Computed values

At the r²SCAN level, Co2Mg3Sc4 (P2/m) shows a shear modulus of 27.9 GPa, a Young's modulus of 71.5 GPa, a Poisson ratio of 0.28, a density of 3.34 g/cm³, a hydrostatic bulk modulus of 54.4 GPa and a universal anisotropy index of 0.96. At the r²SCAN+rVV10 level, Al2Ge3La2 (C2/m) shows a shear modulus of 40 GPa and a Young's modulus of 101 GPa. According to r²SCAN, SrCa5Zn4 (P4/mmm) has a shear modulus of 18.2 GPa, a Young's modulus of 44.8 GPa, a Poisson ratio of 0.23, a density of 3.16 g/cm³, a hydrostatic bulk modulus of 28.0 GPa and a universal anisotropy index of 0.11. According to r²SCAN, Fe3Co2Rh3 (R-3m) has a shear modulus of 98 GPa and a Young's modulus of 255 GPa. According to r²SCAN+rVV10, F5K2Pd (P4/mmm) has a shear modulus of 11 GPa and a Young's modulus of 30 GPa. At the r²SCAN level, CGd2N6Si4 (P21/c) shows a shear modulus of 106 GPa, a Young's modulus of 265 GPa, a Poisson ratio of 0.25, a density of 5.64 g/cm³, a hydrostatic bulk modulus of 174 GPa and a universal anisotropy index of 0.15. At the r²SCAN level, HfRh2Sn (I4/mmm) shows a shear modulus of 73.1 GPa, a Young's modulus of 195 GPa, a Poisson ratio of 0.33, a density of 12.5 g/cm³, a hydrostatic bulk modulus of 197 GPa and a universal anisotropy index of 0.70. According to r²SCAN+rVV10, BaPdSb (P-6m2) has a shear modulus of 21.9 GPa, a Young's modulus of 58.3 GPa, a Poisson ratio of 0.33, a density of 6.82 g/cm³, a hydrostatic bulk modulus of 55.6 GPa and a universal anisotropy index of 0.48. According to r²SCAN, Au3Pd (I4/mmm) has a shear modulus of 28.6 GPa, a Young's modulus of 80.9 GPa, a Poisson ratio of 0.42, a density of 17.2 g/cm³, a hydrostatic bulk modulus of 160 GPa and a universal anisotropy index of 2.2. According to r²SCAN, Ag9In2Zn (P4/mmm) has a shear modulus of 23.7 GPa, a Young's modulus of 65.7 GPa, a Poisson ratio of 0.39, a density of 9.88 g/cm³, a hydrostatic bulk modulus of 95.6 GPa and a universal anisotropy index of 3.2. According to r²SCAN, Mg14VZn (P-6m2) has a shear modulus of 28.1 GPa, a Young's modulus of 69.3 GPa, a Poisson ratio of 0.24, a density of 2.22 g/cm³, a hydrostatic bulk modulus of 43.8 GPa and a universal anisotropy index of 0.10. According to r²SCAN, Al5MoRu6 (Immm) has a shear modulus of 123 GPa, a Young's modulus of 314 GPa, a Poisson ratio of 0.28, a density of 8.57 g/cm³, a hydrostatic bulk modulus of 236 GPa and a universal anisotropy index of 0.00.